Crystal, Space group, Theory, Remark, Result
YPd₂Si₂, P4/nmm, r2SCAN meta-GGA, -, total magnetic moment 0.00 μB per formula unit
Hf13Cr6Fe7, R-3m, DFT (PBE), another spin order may be lower, total spin moment 7.31 μB per formula unit
barium monosilicide (BaSi), Cmcm, r²SCAN+rVV10, -, net moment 0.00 μB/formula unit
Sm₃TiBi₅, P6₃/mcm, r²SCAN+rVV10, 4f moments left out, magnetic moment 0.00 μB/formula unit